Simulation summary

| Crystal | Space group | Method | Computed energy gap including spin-orbit interaction [eV] |
|---|---|---|---|
| intermetallic CaLaAu | I4mm | DFT (r2SCAN) | 0.00 |
| rock-salt NpSb | - | r2SCAN+rVV10 | 0.00 |
| manganese tin telluride (MnSnTe₄) | P2/m | r2SCAN+rVV10 | 0.00 |
| hafnium cobalt silicide (HfCo₃Si₂) | C2/m | DFT (r2SCAN) | 0.00 |
| gold arsenide (AuAs₂) | Pnnm | hybrid DFT (HSE06) | 0.00 |
| intermetallic WMn₂ | P6₃/mmc | DFT (r2SCAN) | 0.00 |
| Ga₂IrCoFe₂Ti₂ | P4̄m2 | DFT (r2SCAN) | 0.00 |
| La3YBi4 | Cmmm | r2SCAN+rVV10 | 0.00 |